DFT results

Formula; Symmetry; Theory; Remark; Result
tetragonal intermetallic Mn6IrCo; P4/mmm, #123; r²SCAN; -; "unit-cell volume 87.33 Å³; number of atoms in the cell 8; volume per atom 10.92 Å³"
CsTmCdTe3; Cmcm; BEEF-vdW; -; "unit-cell volume 943.0 Å³; number of formula units Z 4"
orthorhombic Al3Mn3SiGe2; Amm2, #38; PBEsol; -; unit-cell volume (Z = 4) 448.6 Å³
rhombohedral Al2PSb; R3m, #160; r²SCAN; -; "unit-cell volume (hexagonal axes) 594.3 Å³; number of formula units Z 6"
monoclinic GeSi2N4; P21/m, #11; PET-OMAD-S+D3(BJ) (machine-learned potential); -; "unit-cell volume 153.2 Å³; number of formula units Z 2"
trigonal RhCaO6Br; P312, #149; r²SCAN; -; "unit-cell volume (9 atoms) 110.8 Å³; volume per atom 12.31 Å³"
trigonal FeBiTeO6; P-31c, #163; r2SCAN+U; -; "unit-cell volume 234.9 Å³; number of atoms in the cell 18; volume per atom 13.05 Å³"
hcp platinum; -; r²SCAN; -; "unit-cell volume 30.91 Å³; number of atoms in the cell 2"
rhombohedral In3GaSe4 (indium gallium selenide); R3m, #160; r2SCAN+D3(BJ)-ATM; -; "unit-cell volume (hexagonal axes) 683.0 Å³; number of formula units Z 3"
cubic intermetallic Fe3Rh; Pm-3m, #221; LDA; "not the ground state; doubtful"; "unit-cell volume 42.44 Å³; number of atoms in the cell 4"
orthorhombic intermetallic SrPb; Cmcm, #63; PET-OMat-S (machine-learned potential); -; unit-cell volume (Z = 4) 300.4 Å³
orthorhombic intermetallic La4Ga3Sn; Pmm2, #25; r²SCAN; -; unit-cell volume (8 atoms) 234.4 Å³
orthorhombic Hf3C (hafnium carbide); Immm, #71; r²SCAN; -; unit-cell volume (8 atoms) 146.2 Å³
HoPtF7; P21/c; r²SCAN; -; "unit-cell volume 495.0 Å³; number of formula units Z 4"
trigonal K4CaTi4Te9 (potassium calcium titanium telluride); P3m1, #156; r²SCAN; -; unit-cell volume (Z = 1) 557.3 Å³
hexagonal diiron phosphide; -; r2SCAN+D3; -; unit-cell volume (Z = 3) 97.20 Å³
ErCoGe; P-62m; r²SCAN; -; unit-cell volume (9 atoms) 158.6 Å³
tetragonal Au2PbSb (gold lead antimonide); P4/mmm, #123; PBEsol; -; "unit-cell volume 94.65 Å³; number of formula units Z 1"
rhombohedral Ti4C3N; R-3m, #166; SevenNet-l3i5 (machine-learned potential); -; "unit-cell volume (hexagonal axes) 241.0 Å³; number of formula units Z 3; volume per atom 10.04 Å³"
TiAl3-type Pt3V; -; PBEsol; -; "unit-cell volume 115.2 Å³; number of atoms in the cell 8; volume per atom 14.39 Å³"
trigonal WMo2TiSe8 (tungsten molybdenum titanium selenide); P3m1, #156; GFN1-xTB (tight binding); doubtful: it relaxed to a cell whose proportions differ from the given one's by over 8%; "unit-cell volume 234.2 Å³; number of atoms in the cell 12; volume per atom 19.52 Å³"
monoclinic RuIr2Te6 (ruthenium iridium telluride); C2/m, #12; HSE06; -; unit-cell volume (Z = 2) 422.1 Å³
hexagonal intermetallic CrPt3; P63/mmc, #194; r2SCAN+rVV10; -; unit-cell volume (8 atoms) 118.0 Å³
orthorhombic intermetallic Cu3Sn; Pmmn, #59; PBEsol; -; unit-cell volume (Z = 2) 112.3 Å³